Computed values

DFT (r2SCAN) predicts that orthorhombic Ti3Fe4Ge2Si2 (Immm) has a Ti 3d partial density of states at the Fermi level per eV per Ti atom of 0.47, a Fe 3d partial density of states at the Fermi level per eV per Fe atom of 0.46, a Ge 4s partial density of states at the Fermi level per eV per Ge atom of 0.004, a Ge 4p partial density of states at the Fermi level per eV per Ge atom of 0.070 and a Si 3p partial density of states at the Fermi level per eV per Si atom of 0.10.
PET-OMat-S (machine-learned potential) predicts that Cr3IrN (Pm-3m) (remark: without LO-TO splitting) has a highest phonon wavenumber at q = 0 (without LO–TO splitting) of 634 1/cm.
DFT (r2SCAN) predicts that tetragonal Y5InAl2 (I4/mcm) has a (ρλ)_max (worst transport axis) of 75.0 ×10⁻¹⁶ Ω m² and a spin polarization of the current of 15 %.
PET-MAD-S 1.6 (machine-learned potential) predicts that orthorhombic Mo2AlSiGe2 (Amm2) has a ΔH_mix relative to MoAlGe (I4mm) and MoSiGe (I4mm) of -9.605 meV atom⁻¹.
r2SCAN+rVV10 predicts that monoclinic SrCaN (P21/m) has an ε2^inter(3 eV) of 5.1 and an ε2^inter(5 eV) of 3.2.
r2SCAN+rVV10 predicts that InPS4 (C2/m) has a K0 of 27 GPa.
r2SCAN with HSE06 band edges gives the point defect H(i) in tetragonal YOF (at the allowed chemical potentials that minimize its formation energy) a formation energy at the VBM for charge state +1 of -1.22 eV, a formation energy at the VBM for charge state 0 of 3.17 eV and a formation energy at the VBM for charge state -1 of 5.84 eV.
GFN1-xTB (tight binding) predicts that TiMoS3Se (P3m1) (remark: doubtful: it relaxed to a cell whose proportions differ from the given one's by over 8%) has a wavenumber of the lowest-lying optical phonon at the Brillouin zone centre (negative if imaginary) of 10.96 1/cm.
DFT (r2SCAN) predicts that SrPbGeO4 (P212121) has an electron mass parallel to the a-axis of 0.85 mₑ, an effective mass of electrons along the crystallographic c axis of 1.6 mₑ and an electron effective mass along b of 2.5 mₑ.
hybrid DFT (HSE06) predicts that monoclinic SnI2O6F2 (P21) has a calculated band gap energy Eg of the free-standing monolayer of 5.10 eV.
r2SCAN shifted to the HSE06 gap gives orthorhombic NaBi(CO3)2 (Pmc21) a RI at 589 nm (along a) of 1.96, a refractive index along the b axis at 589 nm of 1.91 and a refractive index along the c axis at 589 nm of 1.77.
DFT (r2SCAN) gives tetragonal TaCuZn2 (P4mm) a mean Ta Bader volume of 15.9 Å³, a mean Cu Bader volume of 13.4 Å³ and a mean Zn Bader volume of 13.7 Å³.